Within DFT-HSE06, an As_Al center in alpha-aluminum oxide (space group #167) is found to have a (2+/0) level relative to the valence band maximum of 3.67 eV, a (2+/0) level's depth below the conduction band minimum of 4.42 eV, a (0/1−) level relative to the valence band maximum of 6.08 eV, a (0/1−) level's depth below the conduction band minimum of 2.01 eV, a (1−/2−) level relative to the valence band maximum of 6.47 eV and a (1−/2−) level's depth below the conduction band minimum of 1.62 eV.
Within DFT-HSE06, a Va_F center in trigonal Sc2CF2 (space group #164) is found to have a (1+/0) level relative to the valence band maximum of 1.83 eV and a (1+/0) level's depth below the conduction band minimum of 0.02 eV.